Calculated properties

AgBa2Si [#160]; MS-B86bl; density of states within about 0.2 eV of the Fermi level 0.568 states/eV per atom; mean Fermi velocity 3.019 10⁵ m/s
Ni19Gd3B10 [#12]; DFT (r2SCAN); plasma frequency 2.02 eV; rms Fermi velocity 1.75 ×10⁵ m/s; resistivity times mean free path 22.9 ×10⁻¹⁶ Ω m²; lowest plasma frequency 1.81 eV; highest plasma frequency 2.19 eV; resistivity times mean free path along best axis 20.1 ×10⁻¹⁶ Ω m²
Ga3Nb4Ta [#15], neutral Vac(Ta) center, 32-atom cell, chemical potentials of the pure elements; DFT (PBEsol); formation energy 2.54 eV
L12 Al3Ti; DFT (r2SCAN); wavelength (dip in reflectance) 660 nm; reflectance (dip in reflectance) 43 %
TiInCuS4 [#74], electrons in the conduction band; r2SCAN+SOC (remark: The undoped crystal's own electrons and holes change the coefficient by 10 μV/K or more up to 10¹⁹ per cm³ at 300 K, up to 10²⁰ at 600 K and up to 10²⁰ at 900 K, and the second set's often at heavier doping and lower temperature too. Those values, of which some even have their sign reversed, hang on the gap, and on giving electrons and holes the same relaxation time. r2SCAN can close a real gap. HSE06 gives these bands a gap of 0.58 eV); Seebeck coefficient at 900 K (doping 1e+18 per cm³) 13 μV/K; Seebeck coefficient at 900 K (doping 1e+19 per cm³) 6 μV/K; Seebeck coefficient at 900 K (doping 1e+20 per cm³) -56 μV/K; Seebeck coefficient at 900 K (doping 1e+21 per cm³) -94 μV/K
Ni2Co2Se5 [P63/mmc]; r2SCAN+rVV10; largest atomic moment 1.00 μB; magnetisation 0.00 T; size of the spin polarisation at Fermi level 0.00 %; lead of parallel spins over the best other order -107 meV per magnetic atom
TiIr7 [Fm-3m], -2% biaxial strain in the (001) plane; DFT (r2SCAN) (remark: without LO-TO splitting); highest zone-center phonon frequency 229 cm-1
melt-quenched amorphous O0.4545Hf0.1818Si0.1818N0.1818, Na(i) center, site-averaged, E_F at the VBM, referenced to bcc Na; DFT (r2SCAN) (remark: the same calculation in HSE06 failed its lab check in oxides; a learned potential made the glass); formation energy (charge +1) -3.35 eV; formation energy (charge 0) -0.44 eV
Gd3B2O6F3 [#15]; DFT (r2SCAN); gap slope with pressure 43.9 meV/GPa; computed gap slope with log volume -5.89 eV; computed least direct gap slope with log volume -6.11 eV; log moment slope with log volume 0.01; hydrostatic bulk modulus 134 GPa
Ta3PrO9 [#11]; DFT (r2SCAN); elastic constant (C46) -2.4 GPa
TmSeO3Cl [#62], at 300 kelvin; DFT (r2SCAN); median free path (heat carriers) 21 nm; median speed (heat carriers) 2.1 km/s; median lifetime (heat carriers) 7.8 ps
Ga2PdMgCa [#44]; DFT (r2SCAN); interband ε2 (3 eV) 9.2; interband ε2 (5 eV) 4.5
PdYTeO6 [#163]; DFT (r2SCAN); energy above hull 16 meV/atom; cohesive energy 4.79 eV/atom; density 6.03 g/cm³; formation energy with spin-orbit coupling -1.720 eV/atom
SnZrF6 [#13], Sn(i) center; hybrid DFT (HSE06) (remark: further charges may be stable); transition level above valence band (+4/+2) 1.28 eV; transition level below conduction band (+4/+2) 3.75 eV; transition level above valence band (+2/0) 3.00 eV; transition level below conduction band (+2/0) 2.03 eV; transition level above valence band (0/-2) 4.00 eV; transition level below conduction band (0/-2) 1.03 eV
Bi2PdRuHf2 [#122], Te(Bi) center; hybrid DFT (HSE06) (remark: further charges may be stable); transition level above valence band (+1/0) 0.55 eV; transition level below conduction band (+1/0) 0.00 eV
IrMgLa2O6 [#14]; DFT (r2SCAN); volume 12.4 Å³/atom
In2Ba3P4 [#15]; r2SCAN+rVV10; nearest neighbours (In–P) 2.57 Å; nearest neighbours (Ba–P) 3.14 Å
In2ZnTe2Se2 [#1], at 300 kelvin; r2SCAN+rVV10; lattice thermal conductivity 4.3 W/(m K); isotopically pure lattice thermal conductivity 4.3 W/(m K); lattice thermal conductivity in 100 nm grains 2.3 W/(m K); lattice thermal diffusivity 3.2 mm²/s; isochoric heat capacity 1.33 MJ/(m³ K); heat capacity weighted anharmonic linewidth percent of frequency 1.1
Sn2SrSe3 [#71]; hybrid DFT (HSE06); formation energy -1.00 eV/atom
MoAsP [#31]; DFT (r2SCAN); density 6.323 g/cm³; mean distance to the nearest neighbour 2.337 Å; mean distance from As to its 4 nearest neighbours 2.463 Å; mean distance from P to its 4 nearest neighbours 2.384 Å
VB2(10-11) (P6/mmm)/TiH2(101) (I4/mmm) stack; r2SCAN+rVV10; work of separation 2.88 J/m²; shortest distance across 1.83 Å; contact potential 0.59 eV
KMnVBr6 [C2/c]; hybrid DFT (HSE06); sizes of the largest moments within atomic spheres (Mn) 4.55 μB; sizes of the largest moments within atomic spheres (V) 1.85 μB
A15 SnNb3, under uniaxial strain of +2% in the [111] direction, other dimensions fixed; DFT (LDA); density of states within about 0.2 eV of the Fermi level 1.477 states/eV per atom
Pd4Pt2Y2B [#139], neutral Vac(Pd) center, 36-atom cell, chemical potentials of the pure elements; DFT (PBEsol); formation energy 1.58 eV